Rb4Al3GaSi2Ge2 (Imm2) by r2SCAN meta-GGA → average distance between Al and its 3 nearest neighbours 2.460 Å